Sr6SiGeO2 [Imm2] was studied in PET-OMAD-S (machine-learned potential), where its lowest optical phonon at the zone centre (negative if imaginary) equals 14.60 cm⁻¹.
Cu2SrTe2 [P-3m1] was studied in r2SCAN+rVV10 shifted to the HSE06 gap, where its refractive index at 589 nm (across c) equals 3.27 and its refractive index at 589 nm (along c) equals 3.29.
Substitutional cobalt on the zinc site in ZnAg2SiTe4 [I-4] was studied in DFT-HSE06, where its transition level above valence band (0/-1) equals 1.20 eV and its transition level below conduction band (0/-1) equals 0.36 eV.
AlNi9Si2 [P4/mmm] was studied in DFT-r2SCAN (remark: metallic, and in good metals electrons carry most of the heat), where its bulk over shear modulus equals 1.96, its longitudinal sound speed equals 6.90 km/s, its transverse sound speed equals 3.80 km/s, its mean sound speed equals 4.24 km/s, its Debye temperature equals 575 K and its minimum lattice thermal conductivity equals 1.7 W/(m K).
Within r2SCAN+U, W2CaO6 [C2/m] is found to have a rms displacement at 298 K (Ca, a) of 0.092 Å, a rms displacement at 298 K (Ca, b) of 0.097 Å, a rms displacement at 298 K (Ca, c) of 0.080 Å, a rms displacement at 298 K (W, a) of 0.064 Å, a rms displacement at 298 K (W, b) of 0.070 Å and a rms displacement at 298 K (W, c) of 0.084 Å.
GeTe2 [I-42d] was studied in r2SCAN+rVV10, where its thermal expansion at 300 K (a) equals 8.3 ppm/K, its thermal expansion at 300 K (b) equals 8.3 ppm/K and its thermal expansion at 300 K (c) equals 12.7 ppm/K.
F on O's site in RbHSO4 [Pc] (site 2a at 0.84 0.49 0.94) was studied in r2SCAN with HSE06 band edges, where its zero phonon line (electron capture at charge 0) equals 3.43 eV, its relaxation energy (electron capture at charge 0) equals 2.11 eV, its mean phonon energy (electron capture at charge 0) equals 78 meV, its classical barrier to nonradiative capture (electron capture at charge 0) equals 0.21 eV, its emission peak if radiative (electron capture at charge 0) equals 1.32 eV and its emission width at 300 K (electron capture at charge 0) equals 1.00 eV.
RbICl [P-1] was studied in DFT (LDA) (remark: doubtful), where its volume equals 36 Å³/atom.